DFT results

Task: estimate the DFT (r2SCAN) result for UCr6P4 (space group Pmmn).
Answer: U 6d PDOS at EF (states/eV/U atom) 0.26, U 5f PDOS at EF (states/eV/U atom) 1.28, Cr 3d PDOS at EF (states/eV/Cr atom) 0.52 and P 3p PDOS at EF (states/eV/P atom) 0.081

Q: What does r²SCAN+rVV10 give for MnTaS4 (space group Pmn21)?
A: The Mn 3d PDOS at EF (states/eV/Mn atom) is 0.26, the Ta 5d PDOS at EF (states/eV/Ta atom) is 0.95 and the S 3p PDOS at EF (states/eV/S atom) is 0.13.

Q: What does DFT (r2SCAN) give for La2Pd3AlGe4 (space group P-4m2)?
A: The La 5d PDOS at EF (states/eV/La atom) is 0.46, the La 4f PDOS at EF (states/eV/La atom) is 0.090, the Pd 4d PDOS at EF (states/eV/Pd atom) is 0.21, the Al 3p PDOS at EF (states/eV/Al atom) is 0.12, the Ge 4s PDOS at EF (states/eV/Ge atom) is 0.047 and the Ge 4p PDOS at EF (states/eV/Ge atom) is 0.32.

Q: What does DFT (r2SCAN) give for Hf3Zr2In (space group Cmmm)?
A: The Hf 5d PDOS at EF (states/eV/Hf atom) is 1.11, the Zr 4d PDOS at EF (states/eV/Zr atom) is 1.07, the In 5s PDOS at EF (states/eV/In atom) is 0.014 and the In 5p PDOS at EF (states/eV/In atom) is 0.29.